Crystal	Symmetry	Case	Theory	Result
Nb3Ir	Pm-3n	-	DFT-PBE	density of states within about 0.2 eV of the Fermi energy 0.666 states/eV per atom
B2 AgCd	-	-1.2% uniaxial strain along [111]	DFT (LDA)	density of states within about 0.2 eV of the Fermi energy 0.249 states/eV per atom; mean magnitude of the group velocity on the Fermi surface 15.58 10⁵ m/s; unscreened plasma energy averaged over polarisation directions 9.466 eV; intraband plasma frequency ωp (E ∥ ab) 9.443 eV; intraband plasma energy for polarisation parallel to the c axis 9.513 eV; product of resistivity and electron mean free path, averaged over directions 8.765 10⁻¹⁶ Ω m²